CV2 [No. 164] (+1.2% [0001] uniaxial strain) was studied in PBEsol+DMFT, where its Sommerfeld coefficient γ equals 3.048 mJ/(mol K²). As measured, unstrained VC0.5 (alloy, orthorhombic, Pbcn) has a Sommerfeld coefficient of 2.27 mJ/(mol K²).
V2FeRu3 [No. 123] was studied in r²SCAN, where its hull distance equals 3 meV per atom, its cohesive energy Ec equals 5.74 eV/atom, its DOS at the Fermi level equals 0.77 per eV per atom, its band-structure Sommerfeld coefficient γ_band equals 10.92 mJ/(mol K²) and its crystal density equals 9.57 g cm⁻³.